DFT results

Formula; Symmetry; Functional; Result
Ni₄Bi₂S; P2₁; r2SCAN+rVV10; "conventional cell volume 227.2 Å³; number of formula units Z 2"
ordered W₀.₈Mo₀.₂N; P6̄m2; SevenNet-0 (machine-learned potential); "cell volume V 103.9 Å³; number of atoms in the cell 10; volume per atom 10.39 Å³"